Calculated properties

With HSE06, we obtain for pyrochlore Pt2Lu2O7 a cell volume of 1019 Å³ and a number of atoms in the cell of 88.

With rVV10, we obtain for Re2MoS4SeTe [Cm] a cell volume (18 atoms) of 363.3 Å³.